Simulation summary

When Ru2IrCuAl2 (space group No. 22) is calculated with vdW-DF-cx, the cell volume is 343.6 Å³ and the number of formula units Z is 4.
We ran DFT (r2SCAN) on BaLuB2O6 (space group No. 148) and found that its volume of the conventional unit cell (hexagonal axes) is 415.9 Å³, its number of formula units Z is 3 and its volume per atom is 13.86 Å³.
When DyCuO3 (space group No. 62) is calculated with r2SCAN+U+rVV10, the unit cell volume (20 atoms) is 212.6 Å³.
We ran DFT (r2SCAN) on MnB4 (space group No. 71) and found that its unit cell volume (10 atoms) is 72.80 Å³ and its volume per atom is 7.280 Å³.